Computed values

DFT-LDA gives ordered Si0.25Ge0.75 (No. 115) a conventional cell volume of 86.38 Å³, a number of atoms in the cell of 4 and a volume per atom of 21.60 Å³.
MACE-MPA-0+D3(BJ) (machine-learned potential) gives BiAlO3 (No. 160) a conventional cell volume (hexagonal axes, Z = 3) of 170.7 Å³ and a volume per atom of 11.38 Å³.
GGA-PBEsol gives AgCo4NiGa2 (No. 166) a unit-cell volume (hexagonal axes) of 282.2 Å³ and a number of atoms in the cell of 24.
GGA-PBE predicts that Ta2NbN3 (No. 189) has a unit cell volume of 69.11 Å³ and a number of atoms in the cell of 6.
r²SCAN predicts that VAgAl (P4/nmm) has a unit-cell volume of 90.84 Å³ and a number of formula units Z of 2.
vdW-DF-cx gives hcp Ag (No. 194) a volume of the unit cell (2 atoms) of 34.28 Å³ and a volume per atom of 17.14 Å³.
r²SCAN predicts that Si3Ge5 (No. 6) has a conventional cell volume of 173.5 Å³ and a number of formula units Z of 1.
optB88-vdW predicts that NbTiSi2 (Amm2) has a cell volume of 122.7 Å³ and a number of formula units Z of 2.
PET-MAD-S 1.6 (machine-learned potential) predicts that Y3PdAg2 (No. 123) has a unit cell volume (6 atoms) of 138.6 Å³.
MACE-MPA-0 (machine-learned potential) predicts that Bi4AsO4I (No. 12) has a conventional cell volume (20 atoms) of 418.6 Å³.
GGA-PBEsol predicts that Pb2Cd6Se7S (Cm) has a unit-cell volume of 750.9 Å³ and a number of atoms in the cell of 32.
GGA-PBE gives LaYBr3Cl3 (No. 174) a cell volume of 224.8 Å³, a number of formula units Z of 1 and a volume per atom of 28.09 Å³.